Na3Mn2NpSe6 [C2/m], 237Np Mössbauer spectrum / DFT-r2SCAN / isomer shift at Np nuclei (NpAl2 standard): -2 mm/s
Cs2NpO2Br4 [C2/m], 237Np Mössbauer spectroscopy / DFT-r2SCAN / isomer shift at Np nuclei (NpAl2 standard): -41 mm/s
K2LaNpO6 [Fm-3m], 237Np Mössbauer spectroscopy / DFT-r2SCAN / isomer shift at Np nuclei (NpAl2 standard): -84 mm/s / quadrupole coupling eQV_zz at the Np site: 0.00 mm/s
KLi3Np2S6 [C2/m], 237Np Mössbauer spectrum / DFT-r2SCAN / isomer shift at Np nuclei (NpAl2 standard): -4 mm/s
HgZn2NpO6 [P-1], 237Np Mössbauer spectrum / DFT-r2SCAN / isomer shift at Np nuclei (NpAl2 standard): -59 mm/s
Na2AcNpO6 [P2_1/c], 237Np Mössbauer spectroscopy / DFT-r2SCAN / isomer shift at Np nuclei (NpAl2 standard): -83 mm/s / quadrupole coupling eQV_zz at the Np site: 23.81 mm/s / main component Vzz of the EFG tensor at Np: 12.2 ×10²¹ V/m² / asymmetry parameter η of the Np EFG tensor: 0.63
Na3Np2PuSe6 [C2/m], 237Np Mössbauer spectrum / r2SCAN+rVV10 / isomer shift at Np nuclei (NpAl2 standard): 22 mm/s